Calculations on monoclinic NaTl2VCl6 (space group C2/m) with r2SCAN+U+rVV10 yield a me* of 12.00 m_0.
With LDA, we obtain for trigonal SrMg2Te3 (space group P-3m1) a me* of 0.26 m_0.
Calculations on monoclinic UIBr3 (space group C2/m) with r2SCAN+rVV10 yield a me* of 6.50 m_0.
Calculations on monoclinic Ga2SSe2 (space group Cc) with optB88-vdW yield a me* of 0.18 m_0.
With r2SCAN+U, we obtain for Y2NiMnO6 (space group P21/c) a me* of 2.40 m_0.
Calculations on Mn5Si2O10 (space group P21/c) with r2SCAN+U yield a me* of 10.00 m_0.
With LDA, we obtain for triclinic C12H10Cl2HgN2O4 (space group P-1) (-1.5% (001) biaxial strain) a me* of 4.49 m_0.
With PBEsol, we obtain for monoclinic MgLi2SiSTe3 (space group Cm) a me* of 0.37 m_0.